Calculated properties

compound & space group & system & functional & strain normal to the (0001) plane [%] \\
\hline
In4GaP4Bi & R3m & -1% biaxial strain in the (0001) plane & DFT (r2SCAN) & 0.716 \\
YAlO3 (yttrium aluminum oxide) & P3m1, No. 156 & under biaxial strain of -2% in the (0001) plane & DFT (r2SCAN) & 2.700 \\